| Crystal | Symmetry | Functional | Result |
|---|---|---|---|
| La6LuScO2 | Fm-3m | rMS-RPBEl | volume of the unit cell (Z = 4) 1086 Å³ |
| LaSb5O12 | R-3m | r2SCAN meta-GGA | unit cell volume (hexagonal axes) 765.2 Å³; number of formula units Z 3 |
| TiPd2Sn | I4/mmm | DFT (PBEsol) | conventional cell volume 129.3 Å³; number of atoms in the cell 8 |
| perovskite KCoF3 | Pm-3m | r2SCANh | unit-cell volume (Z = 1) 66.35 Å³ |
| copper zinc tin sulphide | I-42m | DFT-LDA | unit-cell volume 306.6 Å³; number of atoms in the cell 16 |
| HgZn3S3Se | P3m1 | Stillinger-Weber (force field) | unit-cell volume 175.1 Å³; number of formula units Z 1 |
| Ra3OsO6 | I4/m | r2SCAN meta-GGA | cell volume V 356.2 Å³; number of atoms in the cell 20 |
| CaCd2P2 | P-3m1 | PET-MAD-S 1.6+D3(BJ) (machine-learned potential) | cell volume V 109.7 Å³; number of formula units Z 1; volume per atom 21.93 Å³ |
| DyNiGe2 | Cmcm | r2SCAN meta-GGA | conventional cell volume (Z = 4) 279.2 Å³ |
| HfSbSe4 | C2/m | r2SCAN+rVV10 | cell volume (12 atoms) 315.8 Å³ |
| K4Sr3Bi(CO3)4SF3 | Pmm2 | rev-vdW-DF2 | cell volume (Z = 1) 470.7 Å³ |
| Fe7Al | Fm-3m | r2SCAN meta-GGA | cell volume V (Z = 4) 388.6 Å³ |